Simulation summary

1. half-Heusler ZrPdGe: r2SCAN net moment 0.00 μB/formula unit
2. CoFe (space group Cmmm): PBEsol net moment 4.32 μB/formula unit
3. Mo₂O(PO₄) (space group I4₁/amd): r²SCAN+U net moment 0.00 μB/formula unit
4. Ba2NiIrO6 (space group P3m1): r²SCAN+U net moment 0.68 μB/formula unit
5. Li₆Dy₄S₉ (space group R3m): r2SCAN (remark: 4f moments left out) net moment 0.00 μB/formula unit
6. Hf₇C₅Cl₄ (space group P3̄m1): r2SCAN net moment 0.00 μB/formula unit
7. YNi₄As₂ (space group P4₂/mnm): r2SCAN net moment 0.00 μB/formula unit
8. V₂Tc₂CoSi (space group P3̄m1): r2SCAN net moment 1.00 μB/formula unit
9. Na2ThTi3O9 (space group P-3c1): r2SCAN net moment 0.00 μB/formula unit
10. MgCdFe₄O₈ (space group R3m): r²SCAN+U net moment 10.00 μB/formula unit
11. (NH₄)₂TiF₅ (space group Pnma): r²SCAN+U+rVV10 net moment 1.00 μB/formula unit
12. HoAl₃Cl₁₂ (space group P3₁12): r²SCAN+rVV10 (remark: 4f moments left out) net moment 0.00 μB/formula unit
13. WNi₃P₂ (space group P2₁/m): r2SCAN net moment 0.00 μB/formula unit
14. RuPS (space group P2₁3): r²SCAN+rVV10 net moment 0.73 μB/formula unit
15. KEuI₃ (space group Cmcm): PBE net moment 7.0 μB/formula unit
16. RhNi₃Pd₂ (space group P4/mmm): PBEsol (remark: another spin order may be lower) net moment 3.44 μB/formula unit
17. Rb2Au3 (space group R-3m): r2SCAN net moment 0.00 μB/formula unit
18. Cr₂GaGe (space group Cmmm): r2SCAN net moment 0.2 μB/formula unit
19. Cr₂MnC₂ (space group Cmcm): PBEsol (remark: the magnetic order is undecided) net moment 0.55 μB/formula unit
20. SrZn₆Pd₇F₄₂ (space group R3̄): r²SCAN0 net moment 0.00 μB/formula unit
21. MnAgGa (space group P6₃/mmc): HSE06 (remark: another spin order may be lower) net moment 4.28 μB/formula unit
22. Sb₄OS₃Br₄ (space group P1): r2SCAN net moment 0.00 μB/formula unit
23. Sc2Au3P4 (space group Cm): r²SCAN+rVV10 net moment 0.00 μB/formula unit
24. K₂Mg(O₂)₂ (space group I4̄2d): r2SCAN net moment 0.00 μB/formula unit